First-principles data

Cd2GeSiP4 (I-4); r²SCAN; calculated bandgap 1.62 eV